{"compound": "monoclinic K3NbWO7", "space_group": "Cm", "method": "r2SCAN meta-GGA", "magnetic moment per formula unit [μB]": 0.00}
{"compound": "cubic V4Ni4PbSi3", "space_group": "P-43m", "method": "DFT (PBE)", "remark": "another spin order may be lower", "net magnetic moment [μB per formula unit]": 3.97}
{"compound": "triclinic La3TiO6", "space_group": "P-1", "method": "r2SCAN+U", "remark": "the magnetic order is undecided", "total spin moment [μB/formula unit]": 1.0}
{"compound": "monoclinic W7Fe6B8", "space_group": "P2/m", "method": "DFT (PBE)", "total magnetic moment [μB per formula unit]": 0.00}
{"compound": "monoclinic Ba4Mn2Nb2O11", "space_group": "C2/m", "method": "r2SCAN+U", "net magnetic moment [μB per formula unit]": 0.00}
{"compound": "trigonal Ti3Te2O12", "space_group": "P-31c", "method": "r2SCAN meta-GGA", "net moment [μB/formula unit]": 0.00}
{"compound": "orthorhombic Ca5Sb2Te2", "space_group": "Cmce", "method": "r2SCAN+rVV10", "total spin moment [μB/formula unit]": 0.00}
{"compound": "monoclinic Sr7Re4O19", "space_group": "C2/m", "method": "r2SCAN meta-GGA", "magnetic moment [μB per formula unit]": 0.00}
{"compound": "hexagonal Zr3Nb2Ge3", "space_group": "P63/mcm", "method": "r2SCAN meta-GGA", "net moment [μB/formula unit]": 0.00}
{"compound": "NaLaS2", "space_group": "Fd-3m", "method": "r2SCAN meta-GGA", "magnetic moment [μB per formula unit]": 0.00}
{"compound": "K2SiAs2", "space_group": "Ibam", "method": "r2SCAN meta-GGA", "total spin moment per formula unit [μB]": 0.00}
{"compound": "Ba2TaBN4", "space_group": "I-4", "method": "r2SCAN meta-GGA", "total magnetic moment per formula unit [μB]": 0.00}
{"compound": "tetragonal NaFeTaO4", "space_group": "P4322", "method": "PBE+U", "magnetic moment [μB per formula unit]": 0.00}
{"compound": "orthorhombic barium manganese fluoride", "space_group": "Cmc21", "method": "BEEF-vdW", "remark": "in its own antiferromagnetic order", "net magnetic moment [μB per formula unit]": 0.00}
{"compound": "rhombohedral Mn3Ge2", "space_group": "R-3m", "method": "r2SCAN meta-GGA", "remark": "other calculations of this phase find no net moment", "total spin moment per formula unit [μB]": 7.95}
{"compound": "rhombohedral MgTiN2", "space_group": "R-3m", "method": "r2SCAN meta-GGA", "net magnetic moment [μB per formula unit]": 0.00}
{"compound": "orthorhombic TlAuS", "space_group": "Pmma", "method": "r2SCAN+rVV10", "net moment [μB/formula unit]": 0.00}
{"compound": "monoclinic MnNi4Rh", "space_group": "C2/m", "method": "r2SCAN meta-GGA", "net moment [μB/formula unit]": 7.33}
{"compound": "monoclinic ScHf3TiMoN6", "space_group": "C2", "method": "r2SCAN meta-GGA", "magnetic moment [μB per formula unit]": 0.00}
{"compound": "monoclinic V2MnSn5Si", "space_group": "C2", "method": "SCAN", "remark": "another spin order may be lower", "total magnetization per formula unit [μB]": 5.84}
{"compound": "cubic Cu3Fe", "space_group": "Fm-3m", "method": "BLYP", "remark": "another spin order may be lower", "total magnetic moment [μB/formula unit]": 2.87}
{"compound": "tetragonal TiNbO4", "space_group": "P-4m2", "method": "revPBE", "remark": "another spin order may be lower", "total magnetization per formula unit [μB]": 0.97}
{"compound": "CuTaO3", "space_group": "R-3c", "method": "r2SCANh", "total spin moment per formula unit [μB]": 0.00}
{"compound": "tetragonal La5SbTe4", "space_group": "I4/m", "method": "r2SCAN+rVV10", "net moment per formula unit [μB]": 0.00}
{"compound": "orthorhombic LaIrB", "space_group": "Cmce", "method": "r2SCAN meta-GGA", "total spin moment [μB/formula unit]": 0.00}
{"compound": "cubic Cu2Ga2SF6", "space_group": "Fd-3m", "method": "r2SCAN meta-GGA", "total spin moment [μB per formula unit]": 0.00}
{"compound": "tetragonal Cs2RbCeI6", "space_group": "I4/m", "method": "r2SCAN+U", "remark": "the magnetic order is undecided", "net magnetic moment [μB/formula unit]": 1.0}
{"compound": "trigonal V13S25", "space_group": "P-3", "method": "r2SCAN meta-GGA", "remark": "the magnetic order is undecided", "magnetic moment per formula unit [μB]": 15.00}
{"compound": "NaNdSe2", "space_group": "R-3m", "method": "mTASK", "remark": "other calculations of this phase find no net moment", "net magnetic moment [μB per formula unit]": 3.0}
{"compound": "IrCuO4", "space_group": "Cmmm", "method": "N12", "remark": "other calculations of this phase find no net moment", "total spin moment [μB per formula unit]": 0.51}
{"compound": "ZrGeTe", "space_group": "I4/mmm", "method": "r2SCAN meta-GGA", "total magnetic moment per formula unit [μB]": 0.00}
{"compound": "YMnRhSi2", "space_group": "I-4m2", "method": "r2SCAN meta-GGA", "net moment [μB/formula unit]": 0.00}